Within r2SCAN+U, Cs2KMoF6 in Fm-3m, no. 225 (remark: without LO-TO splitting) is found to have a highest phonon wavenumber at q = 0 (without LO–TO splitting) of 524 cm-1.